| compound | space group | functional | average distance from As to its 3 nearest neighbors [angstrom] | average distance from P to its 3 nearest neighbors [angstrom] |
|---|---|---|---|---|
| Ba₂Ca₂Ag₄AsP₃ | Cm | r²SCAN | 2.620 | 2.556 |